* hexagonal perovskite Ba3MgSb2O9: r2SCAN+U, scaled to measurement Mn²⁺ emission energy (r2SCAN+U) 2.13 eV